Computed values

r2SCAN+rVV10 gives NbVW2S8 [Pmm2] a total magnetic moment of 0.00 μB per formula unit.

r2SCAN+rVV10 gives TlAgMn2Te4 [Imma] a total magnetic moment of 8.04 μB per formula unit.